| Crystal | Symmetry | Theory | Volume of the unit cell [Å³] | Number of atoms in the cell |
|---|---|---|---|---|
| orthorhombic barium lead antimonide BaPb2Sb2 | Cmc21, #36 | PBEsol | 695.4 | 20 |